First-principles data

triclinic C24H24N6O8S2Zn in #2
functional: r²SCAN+rVV10
hole eff. mass (15° from [101]): 1.4 m₀
hole eff. mass (27° from [1−10]): 3.4 m₀
hole eff. mass (21° from [110]): 8.1 m₀

orthorhombic Cs5AsS4Cl2 in #38
functional: r²SCAN+rVV10
m*h,a: 2.0 m₀
hole eff. mass (b direction): 12 m₀
hole effective mass along c: 24 m₀